First-principles data

1. C<sub>13</sub>H<sub>11</sub>Cl<sub>2</sub>NO<sub>4</sub> in P-1: r2SCAN+rVV10 formation energy -0.29 eV per atom